{"compound": "Ba3MoS6", "space_group": "P1", "method": "DFT-r2SCAN", "unit cell volume (80 atoms) [Å³]": 2370}
{"compound": "Ag2MgSiTe4", "space_group": "I-4", "method": "DFT-r2SCAN", "volume of the unit cell [Å³]": 500.3, "number of atoms in the cell": 16}
{"compound": "Ge2ZrO6", "space_group": "Immm", "method": "DFT-r2SCAN", "unit-cell volume [Å³]": 180.1, "number of atoms in the cell": 18}
{"compound": "GdY17Ga6O36", "space_group": "Cm", "method": "DFT-r2SCAN", "conventional cell volume [Å³]": 1594, "number of formula units Z": 2, "volume per atom [Å³]": 13.28}